DFT-r2SCAN run on MnCr2VSe6 (space group R-3) finished: density = 5.41 g/cm³, energy above competing phases = 34 meV/atom, cohesive energy = 3.86 eV/atom, states at Fermi level = 0.38 per eV per atom
DFT-r2SCAN run on Ta3C2S2 (space group P-3m1, #164) finished: density = 9.50 g/cm³, cohesive energy = 7.34 eV/atom, states at Fermi level = 0.378 per eV per atom
r2SCAN+rVV10 run on YBiTeS2 (space group P3m1, #156) finished: density = 5.75 g/cm³, cohesive energy = 4.43 eV/atom
DFT-r2SCAN run on NdCuSi (space group P6_3/mmc, #194) finished: density = 6.43 g/cm³, energy above competing phases = -43 meV/atom, states at Fermi level = 0.42 per eV per atom
DFT-r2SCAN run on Li6FeCl8 (space group Fm-3m, #225) finished: density = 2.35 g/cm³, energy above competing phases = 2 meV/atom, cohesive energy = 3.51 eV/atom
r2SCAN+U run on Ni7Ti2O11 (space group C2/m, #12) finished: density = 5.56 g/cm³
DFT-PBEsol run on NiOs3Al4 (space group Im-3m, #229) finished: density = 11.67 g/cm³, mean distance to the nearest neighbour = 2.573 Å, lattice constant a = 5.942 Å, mean distance from Os to its 8 nearest neighbours = 2.573 Å, mean distance from Ni to its 8 nearest neighbours = 2.573 Å
DFT-r2SCAN run on CuGaCl4 (space group P222, #16) finished: density = 1.98 g/cm³, energy above competing phases = 23 meV/atom, cohesive energy = 3.08 eV/atom
r2SCAN+rVV10 run on BeH3BO4 (space group P1, #1) finished: density = 2.46 g/cm³, energy above competing phases = 93 meV/atom, cohesive energy = 5.04 eV/atom
DFT-PBE run on TmYb2NbO6 (space group P2_1/c, #14) finished: density = 8.93 g/cm³, energy above competing phases = -9 meV/atom
DFT-r2SCAN run on GdPd3P (space group P4/nmm, #129) finished: density = 9.61 g/cm³, energy above competing phases = 10 meV/atom, cohesive energy = 4.88 eV/atom, states at Fermi level = 0.34 per eV per atom
DFT-r2SCAN run on SmTaO4 (space group P21/c) finished: density = 8.48 g/cm³, energy above competing phases = 20 meV/atom [experimental value: SmTaO4 (C2/c): density 8.55 g/cm³ (X-ray diffraction)]
DFT-PBE run on BaScSi (space group P4/nmm) finished: density = 3.99 g/cm³, energy above competing phases = 73 meV/atom, cohesive energy = 4.01 eV/atom, states at Fermi level = 1.14 per eV per atom
r2SCAN+rVV10 run on Cs3Bi2Cl9 (space group P-3m1, #164) finished: density = 4.08 g/cm³, energy above competing phases = -10 meV/atom, cohesive energy = 3.17 eV/atom [experimental value: Cs3Bi2Cl9 (Pnma): density 3.848 g/cm³ (298 K)]
DFT-r2SCAN run on SrTc2P2 (space group I4/mmm, #139) finished: density = 6.13 g/cm³, energy above competing phases = -48 meV/atom, cohesive energy = 5.07 eV/atom, states at Fermi level = 0.66 per eV per atom
DFT-r2SCAN run on Mg3Au (space group P6_3/mmc, #194) finished: density = 5.60 g/cm³, energy above competing phases = 19 meV/atom, cohesive energy = 2.55 eV/atom, states at Fermi level = 0.27 per eV per atom